Computed values

| Compound | Symmetry | Functional | Melting point [K] | Heat of fusion by a potential corrected by DFT [kJ/mol] | Change of volume on melting by a potential corrected by DFT [%] | measured |
|---|---|---|---|---|---|---|
| Mn5Si3-type Zr5Si3 | P63/mcm | PET-MAD corrected by r2SCAN, by thermodynamic integration | 2599 | 317.6 | 5.7 | melting point = 2250 °C (impurity-stabilised (C, N, B or O)) |